With HSE06 hybrid DFT, we obtain for AuS₂Sb [P-1] a mean electron effective mass of 0.36 m_e.